| formula | space group | case | functional | remark | result |
|---|---|---|---|---|---|
| trigonal HIrS<sub>2</sub> | P3m1, #156 | - | PET-OMat-S (machine-learned potential) | - | shear modulus (Hill average) 17.58 GPa; Young's modulus (Hill average) 45.50 GPa; elastic constant C11 168.9 GPa; elastic constant C12 44.09 GPa; elastic constant C13 5.67 GPa; elastic constant C33 23.83 GPa |
| tetragonal AuAsO<sub>4</sub> | I-4, #82 | - | r2SCAN | signs depend on the cell's orientation | second-harmonic coefficient (d14) 16.0 pm/V; second-harmonic coefficient (d31) -13.1 pm/V |
| In4As3P | Pmm2 | O on As's site, site 2g at 0 0.25 0.75 | HSE06 | - | transition level above valence band (+1/0) 0.64 eV; transition level below conduction band (+1/0) 0.00 eV |
| monoclinic RbOH·3H<sub>2</sub>O | P2<sub>1</sub>/c, #14 | - | r²SCAN+rVV10 | - | mean electron mass 0.50 m_e |
| pyrochlore Mn<sub>2</sub>Sc<sub>2</sub>O<sub>7</sub> | - | - | PBEsol+U | - | electronic permittivity 7.86; ionic permittivity 18.7; refractive index 2.80; birefringence 0.000; reflectance below the gap 0.225; electronic polarisability 18.2 Å³ per formula unit |
| KLi6RhO6 | R-3m | - | r2SCAN | - | quadrupole coupling size (Li) 0.193 MHz; highest NQR line (Li) 0.098 MHz; field gradient Vzz (Rh) 12.1 ×10²¹ V/m²; field gradient's asymmetry (Rh) 0.00; field gradient Vzz (O) 8.50 ×10²¹ V/m²; field gradient's asymmetry (O) 0.30 |
| monoclinic GeSi<sub>2</sub>O<sub>6</sub> | C2/c, #15 | hydrogen interstitial, growth conditions most conducive to defect formation | r²SCAN with HSE06 band edges | - | formation energy with Fermi level at valence band top (charge +1) -2.25 eV; formation energy with Fermi level at valence band top (charge 0) 2.45 eV; formation energy with Fermi level at valence band top (charge -1) 6.80 eV |
| HfZrRuIr | F-43m | - | r2SCAN | - | states at the Fermi level 0.53 per eV per atom |
| RhSb | - | (001) slab, roughly 10 angstroms thick | HISS | doubtful | work function 4.95 eV |
| bilayer CoC2N2S2 | - | - | r²SCAN+rVV10 | - | work of separation 0.222 J/m²; shear stiffness 12.1 GPa/nm; gap between the layers' outermost nuclei 2.72 Å |
| tetragonal Mn<sub>6</sub>ZnSnN<sub>2</sub> | P4/mmm, #123 | +2% axial strain in the [100] direction | PBEsol | - | net moment 0.61 μB/atom |
| hexagonal CsGdS<sub>2</sub> | P6<sub>3</sub>/mmc, #194 | - | r²SCAN+rVV10 | - | mean Bader basin volume (Cs) 35.3 Å³; mean Bader basin volume (Gd) 17.0 Å³; mean Bader basin volume (S) 32.3 Å³ |
| wurtzite ZnSe | P63mc | Ta substituting for Zn, 6.25% Ta | LDA | - | net spin moment of the cell 2.926 μB; largest spin moment on one atom 2.060 μB |
| cubic cesium magnesium fluoride | Pm-3m, #221 | electrons as charge carriers | HSE06 + SOC | - | Seebeck coefficient at 300 K (doping 1e+18 per cm³) -387 μV/K; Seebeck coefficient at 300 K (doping 1e+19 per cm³) -198 μV/K; Seebeck coefficient at 300 K (doping 1e+20 per cm³) -61 μV/K |
| tetragonal WPd<sub>3</sub>Pt<sub>4</sub> | I4/mmm, #139 | - | r2SCAN | - | field gradient Vzz (W) -8.01 ×10²¹ V/m²; field gradient's asymmetry (W) 0.00 |
| B20 cobalt monogermanide | - | - | r2SCAN | - | energy of formation -0.02 eV/atom |
| orthorhombic Ti<sub>6</sub>CuRu<sub>2</sub>Zn<sub>3</sub> | Cmmm, #65 | - | rMS-RPBEl | - | energy of formation -0.38 eV/atom |
| BaSrP2O7 | Pnma | - | r2SCAN | - | hole mass (along b) 3.2 m_e; hole mass (along a) 3.3 m_e |
| hexagonal Sb2Te | P-3m1 | at 600 K | r²SCAN+rVV10 | metallic, and in good metals electrons carry most of the heat; the lattice part leaves out scattering by electrons, so may be too high | lattice thermal conductivity (a) 1.2 W/(m K); lattice thermal conductivity (b) 1.2 W/(m K) |
| monoclinic MgV<sub>3</sub>O(PO<sub>4</sub>)<sub>3</sub> | P2<sub>1</sub>, #4 | - | HSE06 | - | computed least direct gap 2.34 eV |
| orthorhombic EuCu<sub>5</sub>Al<sub>7</sub> | Imm2, #44 | - | r2SCAN | - | states at the Fermi level per eV per atom of its element (Eu 5d) 0.46; states at the Fermi level per eV per atom of its element (Eu 4f) 0.74; states at the Fermi level per eV per atom of its element (Cu 3d) 0.075; states at the Fermi level per eV per atom of its element (Al 3p) 0.23 |
| monoclinic KHgPdF<sub>6</sub> | C2, #5 | - | r2SCAN | - | nearest neighbours (Pd–F) 1.96 Å; nearest neighbours (Hg–F) 2.22 Å; nearest neighbours (K–F) 2.64 Å |
| monoclinic BaMnSe<sub>2</sub> | P2<sub>1</sub>/c, #14 | - | r²SCAN+rVV10 | without LO-TO splitting | top optical phonon 242 cm-1 |
| junction between Al<sub>0.5625</sub>In<sub>0.4375</sub>As and Al<sub>0.4375</sub>In<sub>0.5625</sub>As (substrate: InP(001)) | - | - | HSE06 + SOC | - | electron barrier from the first layer into the second -0.169 eV; hole barrier from the first layer into the second -0.066 eV; computed first layer's gap 1.528 eV; computed second layer's gap 1.293 eV |